DFT results

1. K₂Li₂ThTe₄ in C2/m: r2SCAN+rVV10 mean electron mass 0.69 electron masses
2. Fm-3m CaF2(110) on P2/c YTaO4(001): r2SCAN+rVV10 work of separation 1.06 J/m², shortest distance across 2.15 Å, interface dipole -1.94 eV
3. Pd₈SnBi₂ in Immm: r2SCAN states at the Fermi level 0.40 per eV per atom
4. Fe₃O₄ in Imma: HSE06 sizes of the largest moments within atomic spheres (Fe) 4.00 μB [observed: Fe3O4 (Fd-3m): ordered moment 3.7 μB (powder, for Fe, 298 K, B (octahedral) site, room temperature uncertain)]
5. Ag2GeTe2Se in Cmc21, (100) surface: r2SCAN (remark: on (100), nearest to Ag and Ge) barrier to splitting gaseous H2 in r2SCAN 1.428 eV
6. SrMn₆O₁₁ in Cmc2₁: r2SCAN+U shifted to the HSE06 gap refractive index at long wavelengths 2.74, electronic permittivity 7.49, refractive index at 589 nm 4.01, birefringence at long wavelengths 0.276, birefringence at 589 nm 0.970, onset of direct absorption at 1 per μm 1.65 eV
7. La₃CuSiSe₇ in P6₃, point defect Al_Si, in the growth that favours it most: r2SCAN+rVV10 with HSE06 band edges formation energy with Fermi level in mid gap -0.55 eV
8. NbW₂Mo₄(100) slab in Fmmm, 7.9 Å film: PET-OMat-S (machine-learned potential) surface energy 3.32 J/m²